First-principles data

Within a photovoltaic cell's simulation (drift-diffusion, with HSE06's gap and AMSET on r2SCAN's bands), tetragonal Ga4SnSb2Se (space group I-42m, no. 121) is found to have a power conversion efficiency (PCE) under sunlight of 2 %, a J–V curve fill factor under solar irradiation of 42 %, an Isc per watt of incident sunlight of 395 mA/W and an open-circuit voltage under solar illumination of 0.12 V.